Calculated properties

## calcite-type gallium borate in R-3c, structure from r2SCAN relaxation
G0W0 from r²SCAN results
calculated band gap E<sub>g</sub>: 7.3 eV

## spinel Mn ferrite
vdW-DF2 results
polycrystalline shear modulus G: 51.9 GPa
orientation-averaged Young's modulus: 139 GPa
Poisson coefficient ν in the isotropic approximation: 0.336
elastic stiffness coefficient c<sub>11</sub>: 187 GPa
elastic stiffness coefficient c<sub>12</sub>: 118 GPa
elastic stiffness coefficient c<sub>13</sub>: 118 GPa

## TiAt2 in P-3m1, at 300 K
r²SCAN+rVV10 results
lattice thermal conductivity along the a axis: 4.1 W/m-K
b-axis lattice thermal conductivity: 4.1 W/m-K
κ<sub>L</sub>,c: 0.76 W/m-K

## Y<sub>2</sub>ScNi<sub>2</sub> in C2/m
r2SCAN results
net magnetic moment μ: 0.0 μB per atom

## EuAl<sub>3</sub> in P6<sub>3</sub>/mmc
r2SCAN results
remark: the magnetic order is undecided
largest local moment: 6.85 μB
net magnetization: 0.34 T
abs(P(E<sub>F</sub>)): 25 %
energy of the lowest non-ferromagnetic order relative to the ferromagnetic state: -8 meV per magnetic atom

## HfGeBr<sub>6</sub> in C2/m
HSE06 results
calculated bandgap in the monolayer limit: 3.27 eV

## Gd<sub>3</sub>Te<sub>2</sub>F<sub>4</sub> in I4/mmm
r2SCAN results
remark: doubtful: the run may have ended in a false, metastable or unconverged electronic or spin state
electronic DOS in a window of about ±0.2 eV centered on the Fermi energy: 1.630 states/eV per atom
spin polarization ratio near the Fermi energy: -86.14 %
maximum local spin moment: 6.924 μB

## V<sub>6</sub>Ga<sub>7</sub> in Cm
r2SCAN results
nearest-neighbour spacing d(V–V): 2.55 Å
NN V–Ga separation: 2.56 Å